Calculated properties

Sr2FeTaO6 (space group Fm-3m) was studied in r²SCAN+U, where its net spin moment equals 0.00 μ_B/atom.